| crystal | space group | method | electron effective mass [m₀] |
|---|---|---|---|
| PbSnZn2Te4 | I-4, no. 82 | hybrid DFT (HSE06) | 0.43 |